DFT results

PET-OMat-S (machine-learned potential) run on AgCu2Bi [Pmmn] finished: volume of the unit cell (Z = 2) = 145.4 Å³
EAM (force field) run on WPt3CuAg [I4/mmm] finished: volume of the unit cell (Z = 4) = 358.8 Å³
r²SCAN+rVV10 run on PtIn2Se5 [R-3m] finished: volume of the unit cell (hexagonal axes, 192 atoms) = 4923 Å³, volume per atom = 25.64 Å³
PBE0 run on TiSn3O8 [C222] finished: volume of the unit cell (Z = 2) = 312.3 Å³
PBEsol run on Li2BiNbO6 [Fm-3m] finished: volume of the unit cell = 516.5 Å³, number of formula units Z = 4, volume per atom = 12.91 Å³
r²SCAN+rVV10 run on KLuS2 [P63/mmc] finished: volume of the unit cell = 194.5 Å³, number of atoms in the cell = 8
r²SCAN+rVV10 run on PtSnO [P-1] finished: volume of the unit cell = 1102 Å³, number of formula units Z = 24, volume per atom = 15.30 Å³
r2SCAN run on SrRhSn4 [Cmcm] finished: volume of the unit cell = 600.0 Å³, number of formula units Z = 4
r2SCAN run on Ti2Ir2BiSb [P-4m2] finished: volume of the unit cell = 119.2 Å³, number of formula units Z = 1, volume per atom = 19.87 Å³
r²SCAN+rVV10 run on AgBiSBr2 [Cmcm] finished: volume of the unit cell (Z = 4) = 516.2 Å³
PBE run on RuRhCo8 [P3m1] finished: volume of the unit cell = 116.0 Å³, number of atoms in the cell = 10
rVV10 run on Mo2Ti2S3Te5 [P3m1] finished: volume of the unit cell = 288.0 Å³, number of atoms in the cell = 12
HSE06 run on Al2In3NAs4 [Cm] finished: volume of the unit cell = 459.1 Å³, number of formula units Z = 2
r²SCAN+rVV10 run on Ba2LaPt2 [P-3m1] finished: volume of the unit cell = 184.4 Å³, number of atoms in the cell = 5
r2SCAN run on BeCd4SeTe4 [Imm2] finished: volume of the unit cell = 622.7 Å³, number of formula units Z = 2, volume per atom = 31.13 Å³
HSE06 run on InAlO2 [R-3m] finished: volume of the unit cell (hexagonal axes, 12 atoms) = 139.9 Å³
PET-MAD-S 1.6 (machine-learned potential) run on SrPbW2O8 [I-4] finished: volume of the unit cell (Z = 2) = 355.6 Å³
PET-MAD (a learned potential that was trained on r²SCAN), at its own relaxed structure and not DFT's run on zinc-blende AlSb finished: volume of the unit cell (8 atoms) = 236.6 Å³, volume per atom = 29.57 Å³
vdW-DF2 run on MgZn3Se4 [Pm] finished: volume of the unit cell = 209.8 Å³, number of formula units Z = 1
r²SCAN+U run on GdMnSbO6 [P312] finished: volume of the unit cell = 111.6 Å³, number of atoms in the cell = 9
MS1 run on Sr2RuAlO6 [Fm-3m] (remark: not the ground state) finished: volume of the unit cell (40 atoms) = 463.8 Å³
r2SCAN run on Co3Ir [P2/m] finished: volume of the unit cell (8 atoms) = 94.24 Å³, volume per atom = 11.78 Å³
Stillinger-Weber (force field) run on Hg2Zn2Se2TeS [P3m1] finished: volume of the unit cell (8 atoms) = 206.3 Å³, volume per atom = 25.79 Å³
GFN1-xTB (tight binding) run on TiO2 [Fd-3m] finished: volume of the unit cell (Z = 8) = 508.5 Å³
r²SCAN+rVV10 run on Ba3Ca3SnBi2 [P-62m] finished: volume of the unit cell = 340.7 Å³, number of formula units Z = 1
MACE-MPA-0 (machine-learned potential) run on Sc2AlN3 [Immm] finished: volume of the unit cell (12 atoms) = 126.1 Å³
r2SCAN run on Zr2Pd9In [P4/mmm] finished: volume of the unit cell (Z = 1) = 191.9 Å³
AM05 run on SrCaPt3Zn [R3m] finished: volume of the unit cell (hexagonal axes) = 336.3 Å³, number of formula units Z = 3
r2SCAN run on NaSi2BO6 [C2] finished: volume of the unit cell (Z = 4) = 475.2 Å³, volume per atom = 11.88 Å³
r2SCAN run on NbW4Mo [C2/m] finished: volume of the unit cell = 193.7 Å³, number of atoms in the cell = 12
r²SCAN+rVV10 run on ZnBeS2 [Pna21] finished: volume of the unit cell = 266.7 Å³, number of atoms in the cell = 16
B3LYP run on Cd4TeSe3 [P-43m] finished: volume of the unit cell = 255.7 Å³, number of formula units Z = 1